{"formula": "dilithium hexafluoroiridate", "sg": "No. 136", "xc": "DFT (r2SCAN)", "energy above hull [meV/atom]": 0.0, "cohesive energy [eV/atom]": 4.13, "density [g/cm³]": 5.45, "formation energy with spin-orbit coupling [eV/atom]": -2.425, "cohesive energy with spin-orbit coupling [eV/atom]": 4.07}
{"formula": "Ca2In5Sn", "sg": "No. 55", "xc": "DFT (r2SCAN)", "states at Fermi level with spin-orbit coupling [per eV per atom]": 0.46}
{"formula": "PtCoO2(11-20) on Zr3GeO8(101)", "xc": "r²SCAN+rVV10 with HSE06 band edges", "remark": "this method failed a lab check: a barrier's change between two metals on one substrate", "electron barrier [eV]": 2.73, "hole barrier [eV]": 2.98}
{"formula": "VWNi6", "sg": "No. 123", "case": "start: r²SCAN", "xc": "G0W0@r²SCAN", "lifetime of electrons at 2 eV by G0W0 [fs]": 3.6, "inelastic mean free path of electrons at 2 eV by G0W0 [nm]": 1.2, "lifetime of holes at 2 eV by G0W0 [fs]": 4.1, "inelastic mean free path of holes at 2 eV by G0W0 [nm]": 0.6, "inelastic mean free path of electrons at 5 eV by G0W0 [nm]": 1.1}